At the HSE06 with spin–orbit coupling level, BaCa$_{4}$Te$_{5}$ in C2/m, #12 shows an undoped Seebeck coefficient at 900 K in the density-of-states scattering model of -79 μV/K. At the r2SCAN meta-GGA level, the (112) surface plane of CaF$_{4}$Pd in I4/mcm, #140 (top layer F, then 2 F, from the bulk band edges) shows a surface electron affinity (EA) of 5.7 eV. According to r2SCAN+U, spinel Ni$_{3}$O$_{4}$ has a Ni 3d orbital occupancy per atom of 8.1, a Ni 3d-band center vs. E$_{F}$ (occupied states) of -3.72 eV, an O 2p orbital occupancy per atom of 5.1 and an O 2p-band center vs. E$_{F}$ (occupied states) of -3.96 eV. According to r2SCAN meta-GGA, Zr3Se in Pnma has an unscreened intraband plasma energy of 2.40 eV, a smallest eigenvalue of the unscreened plasma frequency tensor of 2.30 eV, a lowest-energy plasmon of 18.59 eV, an α$_{s}$ (opaque sample) of 43 %, a luminous transmittance T$_{lum}$ for a 10 nm thin film of 19 % and an energy width ΔE of the hyperbolic window of 0.00 eV. At the r2SCAN meta-GGA level, AlSi$_{6}$ in Amm2, #38 shows a formation energy per atom of 0.0 eV/atom. At the r2SCAN, against HSE06's band edges level, the point defect Cu$_{\mathrm{i}}$ in O$_{6}$SnTa$_{2}$ in C2/c, #15 (remark: with a trapped carrier that spread in a larger cell) shows a donor level below the CBM of 0.15 eV. According to r2SCAN meta-GGA, BaNiO3 in P63mc has a theoretical energy gap of 1.6 eV. According to r2SCAN meta-GGA, AsSeY in P4/nmm, #129 has an unscreened intraband plasma energy of 4.93 eV, a smallest eigenvalue of the unscreened plasma frequency tensor of 0.61 eV, a lowest-energy plasmon of 17.84 eV, a LSPR quality factor −ε′/ε″ (λ = 633 nm) of 0.18 and an α$_{s}$ (opaque sample) of 47 %. At the r2SCAN meta-GGA level, Sc6AgAu5 in Cmmm shows a DOS at E$_{F}$ of 0.62 per eV per atom. At the MACE-MPA-0 (machine-learned potential) level, Ba2TiTaO6 in Fm-3m shows a G$_{Hill}$ of 86.86 GPa, an isotropic Young's modulus in the Voigt–Reuss–Hill (VRH) scheme of 219.2 GPa, a second-order elastic constant C$_{11}$ of 261.1 GPa, a second-order elastic constant C$_{12}$ of 99.72 GPa, a second-order elastic constant C$_{44}$ of 91.24 GPa and a ν (Hill average) of 0.262. According to r2SCAN with HSE06 band edges, the point defect P$_{\mathrm{Si}}$ in La$_{4}$O$_{8}$Si in Pnma, #62 (under the most favorable growth conditions for the defect) has an E$_{form}$ at the VBM (q = +1) of -3.18 eV and an E$_{form}$ at the VBM (q = -1) of 5.45 eV. According to r2SCAN+rVV10, AgGaP$_{2}$S$_{6}$ in C2, #5 has a C$_{46}$ of -1.5 GPa. According to r2SCAN meta-GGA, SSc$_{6}$Se$_{3}$Si$_{2}$ in C2/m, #12 has an interband ε$_{2}$ averaged over 800–2500 nm of 7.8. According to r2SCAN meta-GGA, Ti6O in P-31c has a ħω_p of 2.14 eV, a square root of the mean-square Fermi velocity of 2.22 ×10⁵ m/s, an electrical resistivity times electron MFP of 25.0 ×10⁻¹⁶ Ω m², a minimum unscreened plasma frequency of 2.09 eV, a max. plasma freq. of 2.24 eV and a ρλ product along the best axis of 22.3 ×10⁻¹⁶ Ω m². According to r2SCAN meta-GGA, the (101) surface plane of Cd$_{3}$SSe$_{2}$ in Cc, #9 has a surface energy per unit area of 0.4 J m⁻². According to BEEF-vdW, Ag$_{2}$GeSe$_{2}$Te$_{2}$Zn in C2, #5 has a V/N of 29 Å³ per atom. At the r2SCAN+rVV10 level, Zn₂CsBr₅ in P2₁/m shows a hole effective mass at 8° from the c axis of 1.2 m_e, an effective hole mass along a direction tilted 8° from the normal to the b–c plane of 4.1 m_e and a m$_{h}$* (∥ b) of 10 m_e. According to r2SCAN meta-GGA, BaCaRhSr$_{2}$ in P4/mmm, #123 has a total magnetic moment per atom of 0.2 μB/atom. At the r2SCAN meta-GGA level, AuMg$_{4}$Sn in R$\bar{3}$m, #166 shows a reflectance at a wavelength of 450 nm of 45 %, a reflectance at a wavelength of 550 nm of 34 %, a reflectance at a wavelength of 633 nm of 48 % and a reflectance at a wavelength of 650 nm of 53 %. At the HSE06 hybrid DFT level, AlB2-type VB2 in P6/mmm shows a B$_{0}$ of 314 GPa. Measurements on it find a bulk modulus of 322 GPa. At the r2SCAN+rVV10 level, Pt(001) on V2O5(001) (shcherbinaite structure) (remark: this method failed a lab check: a work of adhesion's change between two substrates) shows an interfacial cleavage energy of 0.700 J m⁻², a work of adhesion (limited to the metal's work of cohesion) of 0.698 J m⁻² and an equilibrium contact angle of 136 degrees. According to r2SCAN+rVV10, Sn(SCN)F in Pnma has a 1D u$_{rms}$(Sn) at 0 K of 0.047 Å, a 1D u$_{rms}$(C) at 0 K of 0.071 Å, a 1D u$_{rms}$(N) at 0 K of 0.087 Å, a 1D u$_{rms}$(S) at 0 K of 0.069 Å and a 1D u$_{rms}$(F) at 0 K of 0.073 Å. At the r2SCAN with spin–orbit coupling level, electron transport in cubic spinel CdIn$_{2}$O$_{4}$ shows a thermoelectric power (TEP) at 300 K with doping of 1e+18 per cubic centimetre of -289 μV/K, a thermoelectric power (TEP) at 300 K with doping of 1e+19 per cubic centimetre of -118 μV/K and a thermoelectric power (TEP) at 300 K with doping of 1e+20 per cubic centimetre of -31 μV/K. According to r2SCAN meta-GGA, Cu$_{10}$Fe$_{2}$S$_{13}$Sb$_{4}$ in I$\bar{4}$2m, #121 has a size of the spin moment per iron atom with spin-orbit interaction included of 3.12 μB.